DFT results

triclinic potassium gadolinium molybdate / r2SCAN meta-GGA / modulus of rigidity (G) 27.8 GPa / Young's modulus 70.6 GPa / Poisson's ratio 0.27 / calculated density 4.95 g/cm^3 / bulk modulus B 50.5 GPa / A$_{U}$ 0.47
AgZrHf(110) slab in P4/mmm, 4.5 Å film / DFT-LDA (remark: doubtful: it includes the strain energy of another functional's geometry) / surface energy 2.06 J/m²
IrCoKSe$_{3}$ in P2$_{1}$/m / r2SCAN meta-GGA / energy above the hull (EAH) 27 meV per atom / cohesion energy 4.01 eV per atom / calculated density 6.37 g/cm^3 / ΔH$_{f}$ (incl. SOC) -0.623 eV per atom
ScMg3Cu8 in P3m1 / r2SCAN meta-GGA / DOS at E$_{F}$ 0.58 per eV per atom